First-principles data

monoclinic HfZrTiVS₈ (P2/m, No. 10) was studied in r2SCAN+rVV10, where its atomic volume equals 20 Å^3/atom.